- Ti<sub>2</sub>Zr(20-21) surface (P6/mmm): r²SCAN surface energy per unit area 1.85 J/m2
- GaAg<sub>4</sub>Y (Cmmm): PET-OMat-S (machine-learned potential) bulk modulus B 76 GPa
- SnPd<sub>4</sub>Sr<sub>2</sub>Si<sub>3</sub> (P-4m2): r²SCAN density of states at the Fermi energy 0.44 per eV per atom
- Si3As4 (P-43m), holes: r2SCAN+SOC (remark: The undoped crystal's own electrons and holes change the coefficient by 10 μV/K or more up to 10¹⁸ per cm³ at 600 K and up to 10¹⁹ at 900 K, and the second set's often at heavier doping and lower temperature too. Those values hang on the gap, and on giving electrons and holes the same relaxation time. r2SCAN usually makes a gap too narrow. HSE06 gives these bands a gap of 0.92 eV) thermopower at 900 K for a doping level of 1e+18 cm⁻³ 74 μV/K, thermopower at 900 K for a doping level of 1e+19 cm⁻³ 430 μV/K, thermopower at 900 K for a doping level of 1e+20 cm⁻³ 365 μV/K, thermopower at 900 K for a doping level of 1e+21 cm⁻³ 181 μV/K
- Ca<sub>6</sub>TeSe<sub>5</sub> (C2/m): r2SCAN and r2SCAN+rVV10 wavenumber of the highest-lying longitudinal polar phonon 264 cm-1
- hexagonal zirconium(0001) on an orthorhombic InGaN<sub>2</sub>(010) [wurtzite (10-10)] substrate: r2SCAN+rVV10 shortest interfacial contact distance 2.03 angstrom, interface dipole Δ 0.02 eV
- MgZrN2 (I41/amd): AFQMC on cohesion (with the RPA's size correction) AFQMC cohesive energy 5.918 eV atom⁻¹, fraction of the cohesive energy due to electron correlation 40 %
- InCoSc<sub>3</sub> (P6<sub>3</sub>/mmc), substitutional Fe impurity at the Co site (Fe<sub>Co</sub>), 1 in 6: r²SCAN near-Fermi-level density of states (DOS, window half-width ≈ 0.4 eV) 0.801 states/eV per atom
- amorphous MgAl2O4, interstitial Cu, mean over sites: HSE (remark: this method missed its lab check; a learned potential made the glass) E<sub>vert</sub>(0→+1) referenced to the valence band maximum 2.64 eV, vertical (Franck–Condon) 0 → +1 transition level below the CBM 2.54 eV, E<sub>vert</sub>(-1→0) referenced to the valence band maximum 2.51 eV, vertical (Franck–Condon) -1 → 0 transition level below the CBM 2.66 eV
- Ga<sub>2</sub>Fe<sub>2</sub>S<sub>5</sub> (P-3m1): r2SCAN+rVV10 relative change in magnetic moment per unit volumetric strain, (dM/M)/(dV/V) 0.12, bulk modulus −V(∂P/∂V) 44.5 GPa
- Rh<sub>3</sub>Y<sub>7</sub> (P6<sub>3</sub>mc): r²SCAN bulk modulus B 62 GPa
- SnCa<sub>2</sub>Br<sub>6</sub> (R-3m): r2SCAN+rVV10 shifted to the HSE06 gap refractive index for 589 nm light polarised normal to the c axis 2.07, refractive index along the c axis at 589 nm 2.02
- RbV(HPO3)2 (Cmc21), at 300 K: r2SCAN+U a-axis phonon thermal conductivity κ<sub>ph</sub> 2.8 W/(m·K), b-axis lattice thermal conductivity 2.9 W/(m·K), c-axis lattice thermal conductivity 1.1 W/(m·K)
- ZnRh<sub>5</sub>Mg<sub>6</sub> (Immm): r²SCAN spectral reflectance R(λ) at 450 nm 56 %, spectral reflectance R(λ) at 550 nm 64 %, spectral reflectance R(λ) at 633 nm 65 %, spectral reflectance R(λ) at 650 nm 65 %
- CrCl<sub>2</sub> (chromium dichloride) (Pnnm): r2SCAN+U EFG tensor eigenvalue V<sub>zz</sub> for Cr -3.83 ×10²¹ V/m², η<sub>Q</sub>(Cr) 0.16, size of the Cr NMR quadrupolar coupling C<sub>Q</sub> 13.9 MHz, maximum chromium nuclear quadrupole resonance (NQR) frequency 6.98 MHz, EFG tensor eigenvalue V<sub>zz</sub> for Cl -9.60 ×10²¹ V/m², η<sub>Q</sub>(Cl) 0.05
- HgYOSe (C2): WC hole effective mass m<sub>h</sub>* harmonically averaged over directions 0.677 m₀
- LiN<sub>3</sub>·H<sub>2</sub>O (P6<sub>3</sub>/mcm): r²SCAN EFG tensor eigenvalue V<sub>zz</sub> for O -14.2 ×10²¹ V/m², η<sub>Q</sub>(O) 0.79, size of the O NMR quadrupolar coupling C<sub>Q</sub> 8.77 MHz, maximum oxygen nuclear quadrupole resonance (NQR) frequency 2.40 MHz, EFG tensor eigenvalue V<sub>zz</sub> for H 3.67 ×10²¹ V/m², η<sub>Q</sub>(H) 0.13
- NbBi<sub>2</sub>NaO<sub>6</sub> (Pa-3), gap: HSE06, wavelength: 193, period: 100, width: 30, height: 150: r2SCAN+U with the gap of HSE06, with independent particles n<sub>film</sub>(193 nm) 2.25, optical constant k of the film at 193 nm 1.24
- WMoSe4 (P-6m2): r2SCAN shifted to the HSE06 gap+SOC computed blueshift of the absorption onset from the bandgap 0.34 eV, direct absorption onset at α = 10 μm⁻¹ 2.10 eV, direct-transition absorption coefficient α(589 nm) 10 per μm, ideal solar cell efficiency for a 0.5 μm thick absorber with direct absorption only 22.7 %
- ZnCa<sub>3</sub>ON<sub>2</sub> (P4/mmm): r2SCAN shifted to the HSE06 gap long-wavelength refractive index 2.25, ε<sub>∞</sub> 5.06, real part of the complex refractive index at 589 nm 2.42, long-wavelength birefringence 0.394, double refraction for 589 nm light 0.546, direct absorption onset at α = 1 μm⁻¹ 2.82 eV
- GdNbO4 (C2/c), +2% biaxial strain in the (001) plane: r²SCAN highest spin magnetic moment among all atomic sites 6.939 Bohr magnetons, E<sub>strain</sub> 4.284 meV atom⁻¹, average in-plane stress (σ<sub>xx</sub> + σ<sub>yy</sub>)/2 (tensile > 0) 2.337 GPa
- C54 titanium disilicide: LDA near-Fermi-level density of states (DOS, window half-width ≈ 0.2 eV) 0.375 states/eV per atom
- Bi<sub>4</sub>Y<sub>5</sub>Se (I4/m): r2SCAN+rVV10 polarization contrast in reflectance at 633 nm 1 points
- Bi<sub>2</sub>Hg<sub>3</sub>S<sub>2</sub>Cl<sub>8</sub> (C2/m), +1.6% biaxial strain in the (100) plane, other dimensions held: r2SCAN+D3(BJ) hole effective mass m<sub>h</sub>* harmonically averaged over directions 1.639 m₀, E<sub>strain</sub> 2.343 meV atom⁻¹, average in-plane stress (σ<sub>xx</sub> + σ<sub>yy</sub>)/2 (tensile > 0) 1.015 GPa
- Sr3In2N4 (C2/c): r²SCAN EFG tensor eigenvalue V<sub>zz</sub> for In 6.36 ×10²¹ V/m², η<sub>Q</sub>(In) 0.47, size of the In NMR quadrupolar coupling C<sub>Q</sub> 119 MHz, maximum indium nuclear quadrupole resonance (NQR) frequency 19.4 MHz
- SnCa<sub>4</sub>As<sub>4</sub> (P2<sub>1</sub>2<sub>1</sub>2<sub>1</sub>), elements: metals: r²SCAN minimum swap energy ΔE<sub>swap</sub> over pairs of unlike atoms 1.06 eV
- V<sub>4</sub>TiS<sub>8</sub> (P6<sub>3</sub>/mmc): r²SCAN minimum V–S interatomic distance 2.32 angstrom, minimum Ti–S interatomic distance 2.43 angstrom
- CoNi<sub>2</sub>Se<sub>4</sub> (Imma): r²SCAN density of states at the Fermi energy 0.42 per eV per atom
- In<sub>4</sub>Cu<sub>2</sub>Ni (R-3m), +3% biaxial strain in the (0001) plane, other dimensions held: r²SCAN (remark: without LO-TO splitting) highest optical phonon frequency at Γ 224 cm-1
- Al<sub>2</sub>Te<sub>3</sub> (dialuminum tritelluride) (P2<sub>1</sub>/c): r2SCAN+D4 enthalpy of formation -0.53 eV atom⁻¹; vs measured: Al2Te3 (phase not stated): formation enthalpy = -318.8 kJ/mol (298 K)
- Ba4CeZr3O12 (Im-3m): r²SCAN ⟨V<sub>Bader</sub>⟩(Ba) 23.4 Å^3, ⟨V<sub>Bader</sub>⟩(Ce) 14.5 Å^3, ⟨V<sub>Bader</sub>⟩(Zr) 10.0 Å^3, ⟨V<sub>Bader</sub>⟩(O) 14.4 Å^3
- YScAg2 (P4/mmm): r²SCAN (remark: metallic, and in good metals electrons carry most of the heat) electronic thermal conductivity from the Wiedemann–Franz law at room temperature 33 W/(m·K), bulk-to-shear modulus ratio 2.63, longitudinal elastic wave velocity (v<sub>l</sub>) 4.25 km s⁻¹, shear wave velocity 2.13 km s⁻¹, average acoustic velocity 2.39 km s⁻¹, θ<sub>D</sub> 255 K, minimum lattice thermal conductivity 0.61 W/(m·K)